Q: What does r2SCAN+rVV10 give for SrCaIBr3 in #7?
A: The unit cell volume is 402.1 Å³ and the number of formula units Z is 2.

Q: What does DFT-PBEsol give for AgRh3 in #221?
A: The unit cell volume (4 atoms) is 57.37 Å³ and the volume per atom is 14.34 Å³.

Q: What does r2SCAN+rVV10 give for NiRuTaTe2 in P21/m?
A: The unit cell volume (20 atoms) is 409.6 Å³ and the volume per atom is 20.48 Å³.

Task: estimate the rev-vdW-DF2 result for Rh2AgSn in #225.
Answer: unit cell volume (Z = 4) 263.2 Å³

Q: What does PET-OMat-S (machine-learned potential) give for HfZr2Ti3N6 in #12?
A: The unit cell volume (Z = 2) is 260.2 Å³ and the volume per atom is 10.84 Å³.

Task: estimate the r2SCAN+rVV10 result for CuBe2BS4 in Pnma.
Answer: unit cell volume (32 atoms) 465.9 Å³

Task: estimate the PET-OMAD-S (machine-learned potential) result for Pb2CuH6 in #139 (remark: doubtful: it relaxed to a cell whose proportions differ from the given one's by over 8%).
Answer: unit cell volume 189.4 Å³ and number of atoms in the cell 18

Task: estimate the PET-OMAD-S (machine-learned potential) result for Sc8AgGa2 in C2/m.
Answer: unit cell volume (Z = 2) 468.4 Å³

Q: What does DFT-r2SCAN give for LuPt2O4 in I41/a?
A: The unit cell volume is 327.6 Å³ and the number of atoms in the cell is 28.

Q: What does DFT-r2SCAN give for YZn5 in #191?
A: The unit cell volume (6 atoms) is 99.30 Å³ and the volume per atom is 16.55 Å³.

Task: estimate the HSE12s result for Sc4FeCoSi2Ge2 in #8.
Answer: unit cell volume (Z = 2) 326.0 Å³

Task: estimate the DFT-r2SCAN result for AcB6 in Im-3m.
Answer: unit cell volume 143.1 Å³ and number of formula units Z 2

Q: What does HISS give for PdPtGe in #186?
A: The unit cell volume is 93.73 Å³, the number of formula units Z is 2 and the volume per atom is 15.62 Å³.

Task: estimate the DFT-r2SCAN result for KIn2Br3 in #71.
Answer: unit cell volume 436.5 Å³ and number of formula units Z 2

Q: What does AM05 give for SrSnO3 in #63?
A: The unit cell volume (Z = 4) is 265.9 Å³ and the volume per atom is 13.30 Å³.

Q: What does PET-OMat-S (machine-learned potential) give for In3Ga5As8 in P3m1?
A: The unit cell volume is 416.2 Å³, the number of formula units Z is 1 and the volume per atom is 26.01 Å³.

Task: estimate the DFT-PBEsol result for Ni4Bi2Sb2As3P in #1.
Answer: unit cell volume 215.3 Å³ and number of atoms in the cell 12

Q: What does DFT-r2SCAN give for β-LiPb in #221?
A: The unit cell volume (Z = 1) is 44.38 Å³.

Q: What does DFT-r2SCAN give for Ce2ThO5 in #166?
A: The unit cell volume (hexagonal axes, 24 atoms) is 368.4 Å³.

Task: estimate the DFT-PBEsol result for Sn2SbTe3Se in #5.
Answer: unit cell volume (Z = 4) 890.4 Å³ and volume per atom 31.80 Å³

Task: estimate the DFT-PBEsol result for YSc3AlN5 in I4mm.
Answer: unit cell volume 228.4 Å³ and number of atoms in the cell 20

Task: estimate the DFT-PBEsol result for Hf2TiSiO8 in #35.
Answer: unit cell volume 255.8 Å³, number of atoms in the cell 24 and volume per atom 10.66 Å³

Task: estimate the BEEF-vdW result for Zr2Al in I4/mmm.
Answer: unit cell volume (6 atoms) 124.9 Å³ and volume per atom 20.82 Å³

Q: What does LAK give for natalyite (NaVSi2O6)?
A: The unit cell volume is 430.8 Å³ and the number of formula units Z is 4.